formula & symmetry & functional & result \\
\hline
SnGeS2 & Pmn21 & rev-vdW-DF2 & conventional cell volume (8 atoms) 181.4 Å³ \\
KGeF3 & P21/m & SevenNet-l3i5+D3(BJ) (machine-learned potential) & unit cell volume (10 atoms) 182.2 Å³ \\
Be9BO9N & Cm & r²SCAN & unit cell volume 272.0 Å³; number of formula units Z 2; volume per atom 6.800 Å³ \\
TiO$_{2}$ & P3$_{1}$21, trigonal & GGA-PBE & unit cell volume 181.0 Å³; number of atoms in the cell 9; volume per atom 20.12 Å³ \\
ilmenite NiTiO$_{3}$ & R$\bar{3}$, rhombohedral & revTPSS & volume of the unit cell (hexagonal axes, Z = 6) 300.9 Å³ \\
CaZn$_{2}$N$_{2}$ & I4/mmm, tetragonal & r²SCAN & unit cell volume (10 atoms) 127.5 Å³ \\
TlSO₃Cl & P3̄m1, No. 164 & r²SCAN & volume of the conventional unit cell 308.6 Å³; number of atoms in the cell 12 \\
Nb15VN20 & Cm & r²SCAN & unit cell volume (72 atoms) 804.2 Å³ \\
NbIr$_{2}$Al$_{3}$ & P4/mmm, tetragonal & GGA-PBEsol & cell volume (6 atoms) 86.23 Å³ \\
BaSi$_{2}$As$_{2}$ & P4$_{2}$mc, tetragonal & r²SCAN & unit-cell volume (20 atoms) 505.6 Å³ \\
MgV2O5 & Cmcm & r2SCAN+U & unit cell volume (32 atoms) 404.2 Å³ \\
AgRe$_{2}$O$_{6}$ & P4/mmm, tetragonal & r²SCAN & conventional cell volume (9 atoms) 110.3 Å³; volume per atom 12.26 Å³ \\
Bi₄SOSe₂Cl₄ & Cm & HSE06+D3(BJ) & unit-cell volume (24 atoms) 616.8 Å³ \\
FePtNi & Imm2, orthorhombic & GGA-PBE & unit cell volume 78.03 Å³; number of formula units Z 2; volume per atom 13.01 Å³ \\
Zr4RuSi4 & C2/m & PET-OMat-S (machine-learned potential) & volume of the unit cell 310.8 Å³; number of atoms in the cell 18; volume per atom 17.27 Å³ \\
Sr$_{8}$CuZn$_{2}$ & P$\bar{1}$, triclinic & r²SCAN & unit-cell volume (22 atoms) 978.3 Å³ \\
LaAuO$_{2}$ & Cmcm, orthorhombic & r2SCAN+rVV10 & unit-cell volume 277.1 Å³; number of formula units Z 4; volume per atom 17.32 Å³ \\
Cd$_{6}$MgS$_{7}$ & R3m, rhombohedral & GGA-PBEsol & unit cell volume (hexagonal axes, 42 atoms) 1024 Å³ \\
Sr2Mg2GaSn & Pmc21 & PET-OMat-S (machine-learned potential) & cell volume 348.3 Å³; number of atoms in the cell 12; volume per atom 29.03 Å³ \\
Pt2NiAgAl8 & P2/m & EAM (force field) & conventional cell volume 183.8 Å³; number of formula units Z 1 \\
RhPt$_{5}$ & Cmmm, orthorhombic & r²SCAN & unit-cell volume 180.4 Å³; number of atoms in the cell 12 \\
Ca2GaNbO6 & I4/m & HSE & conventional cell volume 230.6 Å³; number of atoms in the cell 20; volume per atom 11.53 Å³ \\
NbRu$_{2}$Al & Fm$\bar{3}$m, cubic & r²SCAN & conventional cell volume (Z = 4) 233.2 Å³ \\
CuAu-ordered InGaP$_{2}$ & P$\bar{4}$m2, tetragonal & SevenNet-0 (machine-learned potential) & cell volume V 93.96 Å³; number of atoms in the cell 4 \\
PrCuSb2 & P4/nmm & r2SCAN+rVV10 & conventional cell volume 192.9 Å³; number of formula units Z 2; volume per atom 24.11 Å³ \\
Sr2RhIrSi2 & P-4m2 & r2SCAN+rVV10 & volume of the conventional unit cell (6 atoms) 145.2 Å³ \\
Cu$_{2}$GeTe$_{3}$ & Cm, monoclinic & GGA-PBEsol & unit-cell volume 314.0 Å³; number of formula units Z 2 \\
Cs$_{2}$ThCl$_{4}$IBr & Cm, monoclinic & HSE & unit cell volume (Z = 2) 720.2 Å³ \\
MgTi & P4/nmm, tetragonal & r²SCAN & cell volume 77.76 Å³; number of atoms in the cell 4 \\
In$_{2}$TeSe & P1, triclinic & rVV10 & unit cell volume 123.9 Å³; number of formula units Z 1 \\
WSnS$_{4}$ & P$\bar{6}$m2, hexagonal & r2SCAN+D3(BJ) & conventional cell volume (6 atoms) 120.4 Å³ \\
B2 VRu & - & PET-OMat-S (machine-learned potential) & cell volume 27.16 Å³; number of formula units Z 1 \\